Formula & Symmetry & Case & Functional & Remark & Result \\
\hline
Sr2Pd(OH)8 & P2_1/c, No. 14 & - & DFT-r2SCAN & - & atomic volume 9 Å^3/atom \\
monoclinic ZrO2 & P21/c & Si on Zr's site next to Sr on Zr's site & PBE0 & the host may rearrange around Si_Zr–Sr_Zr(0); the host may rearrange around Sr_Zr(0); a level of Si_Zr–Sr_Zr may be missing & binding energy E_b (Si_Zr⁰ + Sr_Zr⁰ ⇌ (Si_Zr-Sr_Zr)⁰, positive = bound) 1.51 eV \\
KAs4O6(N3) & P6/mmm & holes & HSE06 + SOC & - & maximum PF/τ at 300 K 15 ×10¹⁰ W/(m K² s); maximum PF/τ at 600 K 21 ×10¹⁰ W/(m K² s); maximum PF/τ at 900 K 22 ×10¹⁰ W/(m K² s) \\
Ag2HgSnTe3S & Cm & 119Sn Mössbauer spectrum & r²SCAN+rVV10 & - & tin isomer shift referenced to SnO2 or CaSnO3 1.86 mm/s; Sn quadrupole splitting -0.14 mm/s; electric field gradient (EFG) V_zz at tin nuclei 1.58 ×10²¹ V/m²; Sn quadrupolar asymmetry parameter η_Q 0.80 \\